Task: estimate the r2SCAN with HSE06 band edges result for Ce incorporated on the La sublattice (Ce$_{\mathrm{La}}$) in La$_3$AgSiS$_7$ [P6$_3$, #173].
Answer: emission FWHM at room temperature for electron capture in charge state +1 0.33 eV

Q: What does r2SCAN+rVV10 give for Li$_4$Sr$_3$Sb$_4$ [Immm, #71]?
A: The stiffness coefficient c$_{11}$ is 84.9 GPa, the stiffness coefficient c$_{12}$ is 26.3 GPa, the stiffness coefficient c$_{13}$ is 13.0 GPa, the stiffness coefficient c$_{22}$ is 59.4 GPa, the stiffness coefficient c$_{23}$ is 14.0 GPa and the stiffness coefficient c$_{33}$ is 91.0 GPa.

Q: What does DFT (r2SCAN) give for TaNb$_6$WC$_4$ [P3m1, #156]?
A: The unit-cell parameter a is 3.122 Å, the cell length c is 19.70 Å, the density ρ is 9.691 g/cm3, the mean nearest-neighbour distance is 2.182 Å, the smallest first-neighbour distance of tungsten is 2.135 Å and the maximum first-shell W–neighbour separation r$_{max}$ is 2.135 Å.

Q: What does DFT (r2SCAN) give for ordered Mg$_3$PdAl$_{0.5}$Ga$_{0.5}$ [Pmm2, #25] (-0.5% [010] uniaxial strain)?
A: The unit-cell parameter a is 4.505 Å, the b lattice parameter is 7.877 Å, the cell length c is 5.347 Å, the density ρ is 3.985 g/cm3, the mean nearest-neighbour distance is 2.600 Å and the smallest first-neighbour distance of gallium is 2.499 Å.

Task: estimate the hybrid DFT (HSE06) result for the Na–H complex (Na$_{\mathrm{Cu}}$–H$_{\mathrm{i}}$) in cuprite (red copper oxide).
Answer: (+/0) level relative to the valence band maximum 1.03 eV and (+/0) level's depth below the conduction band minimum 1.00 eV

Task: estimate the DFT (r2SCAN) result for ZrTi5Co6 [Cmmm].
Answer: magnetic moment per atom 0.46 μB per atom

Task: estimate the DFT (r2SCAN) result for SrZnP$_2$ [Pnma, #62].
Answer: worst-axis resistivity scaling figure of merit ρ$_0$ × λ 728 ×10⁻¹⁶ Ω m²

Q: What does LC-ωPBE give for Li$_2$MgI$_4$ [C2/m, #12]?
A: The lowest ω$_{opt}$(Γ) (< 0 if imaginary) is 33.57 cm^-1.